First-principles data

We ran r²SCAN with spin-orbit coupling on Li2HgGeTe4 (#121) and found that its electronic band gap (r2SCAN meta-GGA, SOC included) is 0.00 eV.